First-principles data

BaAg$_2$Cl$_6$ (Immm) / r2SCAN+rVV10 / Im ε$_{inter}$ at ħω = 3 eV: 0.70 / Im ε$_{inter}$ at ħω = 5 eV: 0.08
Dy$_2$Fe$_2$Si$_2$C (C2/m) / DFT-r2SCAN / Dy 5d partial density of states at the Fermi level per eV per Dy atom: 0.33 / Fe 3d partial density of states at the Fermi level per eV per Fe atom: 0.56 / Si 3p partial density of states at the Fermi level per eV per Si atom: 0.14 / C 2p partial density of states at the Fermi level per eV per C atom: 0.084
t-ZrO$_2$(001)/ZnO(10$\bar{1}$0) heterojunction / r2SCAN+rVV10 with HSE06 band edges / E$_v$(film) - E$_v$(substrate): -1.34 eV / E$_c$(film) - E$_c$(substrate): 1.83 eV
CaSc$_2$TiO$_6$ (R3), hydrogen interstitial / r2SCAN with HSE06 band edges / zero-phonon line (ZPL) for hole capture at q = 0: 4.10 eV / Franck-Condon shift d$_{FC}$ for capture of a hole by a center of charge 0: 1.04 eV / average vibrational quantum for hole capture by a center of charge 0: 72 meV / lower limit on the Huang–Rhys factor for hole capture by a center of charge 0: 14.6 / classical barrier ΔE$_b$ for non-radiative hole capture in the 0 charge state: 2.24 eV / emission maximum assuming radiative hole capture by a center of charge 0: 3.06 eV
Mo$_3$Se$_4$Te$_2$ (P3m1), under 2 GPa / HSE06+D3 / computed electronic band gap: 0.90 eV
TaMo$_3$ (Immm) / DFT-r2SCAN / avg. Bader charge (Ta): 0.61 e / avg. Bader charge (Mo): -0.20 e
CdMg$_3$S$_3$Te (R3m) / DFT-PBEsol / bulk modulus B: 52 GPa
HfCu2Zn3 (P63/mmc) / DFT-r2SCAN / enthalpy of formation: -0.16 eV per atom
Sc2MnPt9 (P4/mmm) / DFT-PBEsol / near-Fermi-level density of states (DOS, window half-width ≈ 0.4 eV): 0.698 states/eV per atom / spin polarisation in the vicinity of the Fermi level: 18.05 % / maximum site-projected spin moment: 3.763 Bohr magnetons
MgCdSn$_2$O$_6$ (Pm) / MACE-MPA-0 (machine-learned potential) / speed of sound (shear waves, polycrystal): 2.543 km/s / elastic-constant Debye temperature T$_D$: 347.9 K
white tin (Sn), [001] axis strained uniaxially by -0.5% / DFT (LDA) / lowest zone-centre optic mode frequency (negative when imaginary): 47.50 cm-1
Rb$_2$ReO$_4$ (C2/m) / DFT-r2SCAN / enthalpy of formation: -1.93 eV per atom
YIr$_2$(110)/Cu$_2$GeS$_3$(010) junction / r2SCAN+rVV10 / shortest interfacial contact distance: 2.23 Å / interface dipole (ID): -0.494 eV
CaCo$_2$Si$_3$ (100) (Cmcm) / DFT-r2SCAN / adsorption energy of the undissociated NH$_3$ molecule with the r²SCAN meta-GGA: -0.82 eV
ScSbTe$_3$ (Cmc2$_1$) / r2SCAN+D3(BJ) / mean atomic volume: 32.3 A^3/atom
hexagonal GdH$_3$ (0001) (P$\bar{3}$c1), terminated by 3 H over H, from the bulk band edges / DFT-HSE06 / VBM depth below vacuum: 4.77 eV